DFT results

Within HSE06, C6H14N2 in P2_1/c is found to have a calculated band gap of 5.89 eV.
orthorhombic GeS in Pnma was studied in r2SCAN+rVV10, where its calculated band gap equals 1.26 eV. Measurements on GeS (Pnma) find a band gap of 1.7 eV (approximate value).
Ti2CaO5 in Pmmn was studied in r2SCANh, where its calculated band gap equals 4.52 eV.
Within HSE06, TcCdO4I in C2/m is found to have a calculated band gap of 2.19 eV.
Rh8MoTa in Cmmm (-2% (001) biaxial strain) was studied in HSE06, where its calculated band gap equals 0.00 eV.
Be2SrK2F8 in R-3m was studied in HSE06, where its calculated band gap equals 9.69 eV.
Within r2SCAN, In2Ag3Sr2 in Cmcm is found to have a calculated band gap of 0.00 eV.
Within HSE06, WTlCs2F6 in Fm-3m is found to have a calculated band gap of 2.86 eV.